First-principles data

Calculations on CuAlSi<sub>2</sub>N<sub>4</sub> (I-4) with HSEsol yield a volume of the unit cell (16 atoms) of 154.4 Å³. Calculations on 3C-barium ruthenium trioxide with OFR2 (remark: doubtful) yield a volume of the unit cell of 63.70 Å³ and a number of atoms in the cell of 5. With DFT (PBEsol), we obtain for CsCaP (P4/nmm) a volume of the unit cell of 200.5 Å³, a number of atoms in the cell of 6 and a volume per atom of 33.42 Å³. Calculations on Zn<sub>3</sub>O<sub>2</sub>Se (P2<sub>1</sub>) with r2SCAN+rVV10 yield a volume of the unit cell (72 atoms) of 1096 Å³ and a volume per atom of 15.22 Å³. Calculations on Ti2NbC2N (I4mm) with DFT (PBEsol) yield a volume of the unit cell of 121.5 Å³, a number of atoms in the cell of 12 and a volume per atom of 10.13 Å³. Calculations on W3Al (Pm-3n) with DFT (r2SCAN) yield a volume of the unit cell of 122.9 Å³ and a number of atoms in the cell of 8. Calculations on Ge<sub>2</sub>C<sub>3</sub> (Imma) with DFT (PBEsol) yield a volume of the unit cell of 231.3 Å³ and a number of atoms in the cell of 20. With r2SCAN+rVV10, we obtain for MoSTe (C2/m) a volume of the unit cell of 261.4 Å³, a number of atoms in the cell of 12 and a volume per atom of 21.79 Å³. With DFT (LDA), we obtain for D022 NbAl3 (I4/mmm) a volume of the unit cell (Z = 2) of 122.4 Å³. With hybrid DFT (HSE06), we obtain for ordered Ga<sub>2.5</sub>Al<sub>0.5</sub>N<sub>2</sub>Sb (P3m1) a volume of the unit cell of 194.7 Å³ and a number of atoms in the cell of 12. Calculations on Ni<sub>2</sub>AuAgSn<sub>4</sub> intermetallic (P2/m) with DFT (r2SCAN) yield a volume of the unit cell (Z = 1) of 157.1 Å³. Calculations on ZrTiW (Imma) with EAM (force field) (remark: doubtful: it relaxed to a cell whose proportions differ from the given one's by over 8%) yield a volume of the unit cell of 227.8 Å³, a number of atoms in the cell of 12 and a volume per atom of 18.98 Å³.